DFT results

Task: estimate the AM05 result for TiTa4Mo (C2/m) (-0.75% uniaxial strain along [100]).
Answer: theoretical band gap 0.00 eV

Q: What does hybrid DFT (HSE06) give for AlB2NSb2 (P3m1)?
A: The theoretical band gap is 0.00 eV.

Task: estimate the PET-OMat-S (machine-learned potential) result for La2CdO2 (I4/mmm).
Answer: lowest optical-branch frequency at the BZ center (negative for an imaginary mode) 69.54 cm-1

Task: estimate the DFT (r2SCAN) result for Ba6Au3Ga (P21/m).
Answer: Ba–Au nearest-neighbor distance 3.24 angstrom and Ba–Ga nearest-neighbor distance 3.52 angstrom